I-42d CdSiAs2(110) on I-42d AgGaSe2(110), fit 3 / r²SCAN+rVV10 / ideal work of separation: 0.65 J m-2 / shortest cross-interface distance d$_{min}$: 2.36 Å / interface dipole: -0.16 eV